Simulation summary

We ran PBE+D3(BJ) on InGa3Se3S (space group P3m1) and found that its unit-cell volume (8 atoms) is 198.9 Å³. When Li8TiO6 (space group P63cm) is calculated with PET-OMat-S (machine-learned potential), the unit-cell volume (Z = 2) is 292.3 Å³. We ran r²SCAN on HfSnGe4Si2O16 (space group Cm) and found that its unit-cell volume is 463.4 Å³ and its number of formula units Z is 2. We ran r2SCAN+rVV10 on Li2Si6O13 (space group Ccc2) and found that its unit-cell volume is 1050 Å³, its number of atoms in the cell is 84 and its volume per atom is 12.50 Å³. We ran r²SCAN on ScAl2N3 (space group P3m1) and found that its unit-cell volume is 70.44 Å³ and its number of formula units Z is 1. When ZrMo2C (space group Cmmm) is calculated with PET-OMat-S (machine-learned potential), the unit-cell volume (8 atoms) is 120.3 Å³. We ran r²SCAN on CuGaMoO5 (space group C2/m) and found that its unit-cell volume is 443.5 Å³ and its number of atoms in the cell is 32. When Li5AsO (space group P21/m) is calculated with r2SCAN+rVV10, the unit-cell volume is 170.2 Å³ and the number of atoms in the cell is 14.